Computed values

With r2SCAN, we obtain for the Nb-Rh compound NbRh₇ (Fm-3m) a net spin moment of 0.0 Bohr magnetons per atom. Calculations on the rubidium calcium nickel fluoride Rb₃CaNi₂F₉ (P-3m1) with r²SCAN+U yield a distance to the convex hull of 2 meV atom⁻¹ and a crystal density of 4.39 g/cm^3. Calculations on the lithium mercury tin fluoride Li₂HgSnF₈ (Cmmm) with r2SCAN yield an n-type DOS effective mass of 0.68 m_0, an effective density of states in the conduction band at 300 K of 1.4e+19 per cm³, a spacing of the two lowest CBs of 2.33 eV, a m_h of 2.7 m_0, a m_dh* of 8.4 m_0 and an effective density of states in the valence band at 300 K of 6.1e+20 per cm³. Calculations on PtSSc₄Se₂ (P2/m) with r2SCAN yield a ρλ product along the least favorable axis of 25.2 ×10⁻¹⁶ Ω m².